Simulation summary

OFR2 predicts that rhombohedral ordered AlAs0.375Sb0.625 (No. 160) (remark: doubtful: it includes the strain energy of another functional's geometry) has a heat of formation of -0.30 eV atom⁻¹. r2SCAN predicts that orthorhombic V6PtGa5 (No. 71) has a per-atom electron population of the occupied Ga(4p) states of 2.5 and an occupied Ga 4p band centre relative to E_F of -3.87 eV. r2SCAN gives orthorhombic Na2PdSe2 (No. 36) a root-mean-square displacement of selenium atoms along a at 298 K of 0.101 Å, a √⟨u_b²⟩ of Se at 298 K of 0.123 Å and a r.m.s. amplitude of thermal vibration of Se along the c-axis at T = 298 K of 0.112 Å. r2SCAN+rVV10 gives P-3m1 MgBr2(0001) on P63/mmc ScAl3C3(0001) a work of separation W_sep of 0.357 J/m^2, a shortest distance across the interface of 3.12 Å and an interface dipole potential step ΔV of 0.122 eV. PBEsol gives triclinic GaPSSe3 (No. 1) (+1.5% (001) biaxial strain, out-of-plane dimension fixed) (remark: without LO-TO splitting) a highest Γ-point phonon frequency of 498 cm^-1. r2SCAN predicts that trigonal LaGaSi2 (No. 164) has an interband ε_2 at 0.5 eV of 64, an interband ε_2 at 0.75 eV of 30, an interband ε_2 at 1 eV of 22, an interband ε_2 at 1.25 eV of 24, an interband ε_2 at 1.5 eV of 25 and an interband ε_2 at 2 eV of 16. r2SCAN predicts that rhombohedral Na3Rh3TiS8 (No. 166) has a hole eff. mass (ab plane) of 2.8 mₑ and a hole effective mass along the c axis of 2.0 mₑ. HSE06 gives SrAl2S4 (I422) a lowest ω_opt(Γ) (< 0 if imaginary) of 61.26 cm^-1. r2SCAN+rVV10 predicts that a-Ge0.4Se0.6 (remark: a learned potential made the glass) has a mass density of 4.453 g cm⁻³, an E-modulus of 22.164 GPa, a mean coordination of 2.757, a bond length averaged over all bonds of 2.407 Å and a formation energy per atom of -0.180 eV atom⁻¹. MACE-MPA-0 (machine-learned potential) predicts that trigonal ordered Ta0.5Nb0.5TiC (No. 156) has a lowest ω_opt(Γ) (< 0 if imaginary) of 48.42 cm^-1. HSE06, as a correction to r2SCAN+rVV10 predicts that orthorhombic LaCrO3(121) has a surface ionisation energy calculated with HSE06 of 6.33 eV and an electron affinity χ of the lowest-energy surface calculated with HSE06 of 1.91 eV. optB86b-vdW gives TiPt2Se6 (P-3m1) an average DOS within approximately ±0.2 eV of the Fermi level of 0.257 states/eV per atom. r2SCAN predicts that cubic VCu3 (No. 225) has a lowest ω_opt(Γ) (< 0 if imaginary) of 182.0 cm^-1. HSE06 + spin-orbit coupling predicts that holes in orthorhombic SrCaZnSbP (No. 36) has a thermoelectric power at 900 K and a carrier density of 1e+18 cm⁻³ of 283 μV K⁻¹, a thermoelectric power at 900 K and a carrier density of 1e+19 cm⁻³ of 292 μV K⁻¹ and a thermoelectric power at 900 K and a carrier density of 1e+20 cm⁻³ of 131 μV K⁻¹. r2SCAN+rVV10 predicts that Na2Ir(OH)6 (P-1) has a per-atom electron population of the occupied Ir(5d) states of 6.8, a mean energy of the filled iridium 5d states measured from the valence band edge of -3.15 eV, a per-atom electron population of the occupied O(2p) states of 5.0, a mean energy of the filled oxygen 2p states measured from the valence band edge of -4.54 eV, a per-atom electron population of the occupied H(1s) states of 0.3 and a mean energy of the filled hydrogen 1s states measured from the valence band edge of -7.23 eV. r2SCAN gives Li2LaScTe4 (P2/m) (remark: without LO-TO splitting) a highest Γ-point phonon frequency of 244 cm^-1.